Computed values

According to r2SCAN+D3(BJ), Ga$_2$Sb$_2$Te$_5$Se [Cm] has a mass density of 5.637 g/cm3, an average nearest-neighbor distance of 2.629 Å, a length of lattice vector a of 22.91 Å, a b of 4.215 Å, a c of 6.721 Å and a β (conventional cell) of 93.21 °.
At the DFT-r2SCAN level, SrCa$_3$O$_4$ [Pm-3m] ((001)-plane biaxial strain: +2%) shows a mass density of 3.722 g/cm3, an average nearest-neighbor distance of 2.426 Å, a shortest Sr–X distance (X in the first shell) of 2.426 Å, a distance from Sr to its farthest first-shell neighbor of 2.500 Å and an ε$_{zz}$ (z normal to the (001) plane) of -1.000 %.
According to r2SCAN+rVV10, amorphous Ga26Sb20Te54 (remark: a learned potential made the glass) has a ρ of 5.54 g/cm3.
At the DFT-r2SCAN level, Ti$_5$MoMn$_4$ [P4/mmm] shows a mass density of 6.11 g/cm3.
According to DFT-r2SCAN, TaW3 [P2/m] has a mass density of 18.65 g/cm3, an average nearest-neighbor distance of 2.759 Å, a length of lattice vector a of 2.771 Å, a b of 4.515 Å, a c of 5.296 Å and a β (conventional cell) of 100.2 °.
At the r2SCAN+rVV10 level, aluminum monotelluride [C2/m] shows a mass density of 4.06 g/cm3, an energy relative to the most stable decomposition products of 10 meV/atom and a cohesive energy (E$_{coh}$) of 3.56 eV/atom.
According to DFT-PBEsol, MgAu2Ce [Fm-3m] has a mass density of 10.93 g/cm3, an average nearest-neighbor distance of 3.020 Å, a length of lattice vector a of 6.975 Å and a mean bond length between the Mg site and its 8 nearest neighbours of 3.020 Å.
According to r2SCAN+rVV10, amorphous Ge39Te40Se21 (remark: a learned potential made the glass) has a ρ of 5.104 g/cm3, a tensile modulus of 25.393 GPa, an average coordination number Z of 2.777, an average bond length of 2.572 Å and a formation energy per atom (E$_{form}$) of -0.028 eV/atom.
According to r2SCAN+rVV10, LaCoB [P4/nmm] has a mass density of 6.51 g/cm3, an energy relative to the most stable decomposition products of -2 meV/atom, a cohesive energy (E$_{coh}$) of 5.54 eV/atom and an electronic density of states at the Fermi level N(E$_F$) of 0.51 per eV per atom.
According to DFT-r2SCAN, Ti$_6$PtAu [Pm-3] has a mass density of 8.71 g/cm3, an energy relative to the most stable decomposition products of 2 meV/atom, a cohesive energy (E$_{coh}$) of 5.19 eV/atom and an electronic density of states at the Fermi level N(E$_F$) of 0.74 per eV per atom.
According to DFT-r2SCAN, Ag6TeSe2 [C2/c] has a mass density of 7.82 g/cm3.
At the DFT-r2SCAN level, TaW$_2$Si$_6$ [I4/mmm] shows a mass density of 9.62 g/cm3, an energy relative to the most stable decomposition products of 26 meV/atom, a cohesive energy (E$_{coh}$) of 6.10 eV/atom and an electronic density of states at the Fermi level N(E$_F$) of 0.17 per eV per atom.
At the r2SCAN+U level, LaTi6O12 [Cm] shows a mass density of 4.64 g/cm3.
According to DFT-r2SCAN, NaRu$_2$O$_4$ [Pnma] has a mass density of 6.46 g/cm3, an energy relative to the most stable decomposition products of 6 meV/atom, a cohesive energy (E$_{coh}$) of 4.87 eV/atom and an electronic density of states at the Fermi level N(E$_F$) of 0.28 per eV per atom.
At the r2SCAN+rVV10 level, TiCoNi$_2$Sb$_4$ [P3m1] shows a mass density of 8.02 g/cm3, an energy relative to the most stable decomposition products of 53 meV/atom, a cohesive energy (E$_{coh}$) of 4.21 eV/atom and an electronic density of states at the Fermi level N(E$_F$) of 0.40 per eV per atom.
According to DFT-r2SCAN, yttrium monotelluride [P-6m2] has a mass density of 6.066 g/cm3, an average nearest-neighbor distance of 3.119 Å, a length of lattice vector a of 4.115 Å, a c of 4.041 Å and a mean bond length between the Y site and its 6 nearest neighbours of 3.119 Å.